DFT results

When copper manganese sulfide (Cu3MnS4) (Pmn21) is calculated with DFT (r2SCAN), the E above hull is 41 meV/atom, the energy of cohesion is 3.80 eV per atom, the Fermi-level density of states is 0.42 per eV per atom, the bare Sommerfeld coefficient is 7.92 mJ/(mol K²) and the mass density is 4.22 g/cc.
We ran DFT (r2SCAN) on intermetallic LaRhGa2Al4 (P4/mmm) and found that its E above hull is 0.0 meV/atom, its energy of cohesion is 4.40 eV per atom, its Fermi-level density of states is 0.27 per eV per atom, its bare Sommerfeld coefficient is 5.12 mJ/(mol K²) and its mass density is 5.44 g/cc.
When palladium gold germanide (Pd3Au2Ge) (Cmmm) is calculated with DFT (r2SCAN), the E above hull is 80 meV/atom, the energy of cohesion is 4.07 eV per atom, the Fermi-level density of states is 0.34 per eV per atom, the bare Sommerfeld coefficient is 4.86 mJ/(mol K²), the mass density is 13.76 g/cc and the ΔE_f with SOC is -0.233 eV per atom.
We ran DFT (r2SCAN) on yttrium ruthenium tin boride (Y2Ru5SnB2) (P4/mbm) and found that its E above hull is 4 meV/atom, its energy of cohesion is 6.03 eV per atom, its Fermi-level density of states is 0.76 per eV per atom, its bare Sommerfeld coefficient is 17.8 mJ/(mol K²), its mass density is 9.33 g/cc and its ΔE_f with SOC is -0.491 eV per atom.